{"compound": "Pt2Pd2Ni5", "space_group": "C2/m, No. 12", "system": "(001) slab, slab thickness = 11.0 Å", "method": "HISS", "remark": "doubtful: the run may have ended in a false, metastable or unconverged electronic or spin state", "electron work function [eV]": 4.74}
{"compound": "TiMnAs2", "space_group": "P-3m1, No. 164", "system": "(01-11) slab", "method": "r2SCAN", "electron work function [eV]": 4.15}
{"compound": "WFeSi", "space_group": "F-43m, No. 216", "system": "(110) slab, treated as non-magnetic", "method": "r2SCAN", "electron work function [eV]": 4.67}
{"compound": "Zr8O2N", "space_group": "P-3m1, No. 164", "system": "(0001) slab", "method": "r2SCAN", "electron work function [eV]": 3.87}
{"compound": "La6Mg23Sb", "space_group": "Fm-3m", "system": "(100) surface, ending in 4 Mg over 4 Mg and La", "method": "r2SCAN", "electron work function [eV]": 3.44}
{"compound": "Ti4IrRh", "space_group": "P4/mmm, No. 123", "system": "(101) slab, slab thickness = 11.6 Å", "method": "MGGAC", "electron work function [eV]": 3.39}
{"compound": "Sc3CO2", "space_group": "Immm", "system": "(105) surface", "method": "r2SCAN", "electron work function [eV]": 2.01}
{"compound": "ZrNi2", "space_group": "Fd-3m, No. 227", "system": "(111) slab, outermost layer a half-occupied layer of Zr, subsurface Ni", "method": "r2SCAN", "electron work function [eV]": 4.24}